Calculated properties

CrPt2Cd (P4/mmm), +2.4% uniaxial strain parallel to [110] / r²SCAN / atomic volume 15.8 A^3/atom
Mg3Rh2IrIn3 (P-62m) / r²SCAN / per-atom electron population of the occupied Rh(4d) states 8.6 / normalized first moment of the occupied Rh 4d projected density of states about E_F -2.14 eV / per-atom electron population of the occupied Ir(5d) states 8.6 / normalized first moment of the occupied Ir 5d projected density of states about E_F -2.27 eV / per-atom electron population of the occupied In(5s) states 1.2 / normalized first moment of the occupied In 5s projected density of states about E_F -6.16 eV